{"formula": "monoclinic Sr₄Pd₂Ag", "sg": "Cm, no. 8", "xc": "r2SCAN", "theoretical energy band gap [eV]": 0.00}
{"formula": "monoclinic SbS₂F₆", "sg": "C2, no. 5", "xc": "HSE06", "theoretical energy band gap [eV]": 3.41}
{"formula": "monoclinic Ca₂Cd₃O₅", "sg": "C2/m, no. 12", "xc": "HSE06", "theoretical energy band gap [eV]": 2.31}
{"formula": "trigonal Sr₃Al₂WO₉", "sg": "P-3m1, no. 164", "xc": "GW (G0W0@r²SCAN)", "theoretical energy band gap [eV]": 4.32}
{"formula": "triclinic C₁₇H₁₂N₂O₄", "sg": "P-1, no. 2", "xc": "HSE06", "theoretical energy band gap [eV]": 2.76}
{"formula": "tetragonal CsHI₂", "sg": "I4/mcm, no. 140", "case": "ε_[100] = -1%, uniaxial", "xc": "r²SCAN+SOC", "theoretical energy band gap [eV]": 3.88}
{"formula": "tetragonal SiGe", "sg": "P4₃22, no. 95", "case": "under uniaxial strain of +2.4% in the [001] direction, other dimensions fixed", "xc": "r2SCAN", "theoretical energy band gap [eV]": 0.65, "experiment": "Si0.5Ge0.5 (alloy, amorphous): optical gap 1.43 eV (film, hydrogenated a-Si,Ge:H, about 50 at.% Ge, magnetron sputtered, Tauc plot)"}
{"formula": "monoclinic Rb₂LaNpS₄", "sg": "P2/m, no. 10", "xc": "r²SCAN+rVV10", "theoretical energy band gap [eV]": 0.93}